DFT results

At the PBEsol + SOC level, ThNiIn [P-62m] shows a Tc with μ* = 0.10 of 0.48 K and a Tc with μ* = 0.16 of 0.00 K. According to GGA-PBEsol, orthorhombic Ca4Pd5P5 [#63] has a Tc with μ* = 0.10 of 0.60 K and a Tc with μ* = 0.16 of 0.00 K. At the r²SCAN level, cubic palladium triphosphide (PdP3) [#204] shows a Tc with μ* = 0.10 of 9.0 K and a Tc with μ* = 0.16 of 4.2 K. According to PBEsol + SOC, orthorhombic Ir2Si [#62] has a Tc with μ* = 0.10 of 0.99 K and a Tc with μ* = 0.16 of 0.19 K.